{"compound": "Na2CaCrF7", "space_group": "Ima2, #46", "method": "DFT-r2SCAN", "remark": "another spin order may be lower", "magnetic moment [μB/formula unit]": 3.00}